Simulation summary

orthorhombic Rh$_2$InSi (Pmmn) by r2SCAN, for the best-conducting or the mean polarisation (remark: above a zero of ε1 at 3.57 eV that is too damped to count) → lowest plasmon energy (best-conducting or mean polarization) 17.76 eV
monoclinic Ta$_5$W (C2/m) by r2SCAN+rVV10, for the best-conducting or the mean polarisation (remark: above a zero of ε1 at 2.05 eV that is too damped to count) → lowest plasmon energy (best-conducting or mean polarization) 22.95 eV